Computed values

formula & space group & system & lab value & functional & remark & result \\
\hline
MgSc2SiO6 & P-6m2 & - & - & M06-HF & - & calculated smallest direct gap 9.939 eV \\
wurtzite ZnSe & P63mc & started as wurtzite & ZnSe (F-43m): formation enthalpy -163 kJ/mol (298 K) & MS2 & doubtful: it includes the strain energy of another functional's geometry & formation energy -0.65 eV/atom \\
Ti2Ir2BiAs & Pm & As vacancy, site 1b at 0.62 0.5 0.39 & - & DD-RSH-CAM & further charges may be stable & transition level above valence band (-2/-3) 0.93 eV; transition level below conduction band (-2/-3) 0.09 eV \\
In2Ga2Al3P7 & R3m & - & - & PET-MAD-S 1.6 (machine-learned potential) & - & elastic constant C44 36.93 GPa; Poisson's ratio (Hill average) 0.265; Vickers hardness (empirical estimate) 6.298 GPa; longitudinal speed of sound in a polycrystal 6.003 km/s; transverse speed of sound in a polycrystal 3.396 km/s; elastic Debye temperature 402.1 K \\
Cu2HgSiTe2Se2(010) slab & Fmm2 & half a plane of Cu termination above Te, from the bulk band edges & - & r²SCAN+rVV10 & - & surface electron affinity 5.11 eV \\
C11H10BrNO2 & P21 & - & - & DFT-r2SCAN & - & r2SCAN gap without the coupling 3.10 eV \\
Rb3GePSe7 & P-1 & I on the Se site, site 2i at 0.47 0.48 0.7 & - & r²SCAN+rVV10 with HSE06 band edges & - & transition level above valence band (+1/0) 1.03 eV; transition level below conduction band (+1/0) 1.47 eV; transition level above valence band (0/-1) 1.34 eV; transition level below conduction band (0/-1) 1.16 eV \\
Sb8Se3S9 & P-1 & - & - & r²SCAN with spin–orbit coupling & The undoped crystal's own electrons and holes change the coefficient by 10 μV/K or more up to 10¹⁸ per cm³ at 900 K, and the second set's often at heavier doping and lower temperature too. Those values hang on the gap, and on giving electrons and holes the same relaxation time. r2SCAN usually makes a gap too narrow. In the DFT code and without spin-orbit coupling, HSE06 gives these bands a gap of 1.68 eV & undoped Seebeck coefficient (600 K) -645 μV/K; undoped Seebeck coefficient (900 K) -486 μV/K \\